PbCd5S2Se4 in Cm | PBEsol | unit cell volume (24 atoms): 683.5 Å³
K2Pt in Fm-3m | LDA | unit-cell volume: 383.9 Å³ | number of atoms in the cell: 12
PbGeO2 in P4/nmm | rev-vdW-DF2 | unit cell volume: 138.6 Å³ | number of atoms in the cell: 8
Sc4TaN5 in Immm | r2SCAN | volume of the unit cell: 221.4 Å³ | number of formula units Z: 2